Calculated properties

| Crystal | Space group | Functional | Result |
|---|---|---|---|
| Ba2NiIrSi2 | P-4m2 | r2SCAN+rVV10 | C11 89.3 GPa; C12 9.3 GPa; C13 15.5 GPa; C33 38.0 GPa; C44 6.4 GPa; C66 40.7 GPa |
| In₃CuSe₅ | P1, triclinic | r2SCAN+rVV10 | C44 16.3 GPa; C55 27.4 GPa; C66 27.5 GPa; C14 1.1 GPa; C15 0.6 GPa; C16 -0.4 GPa |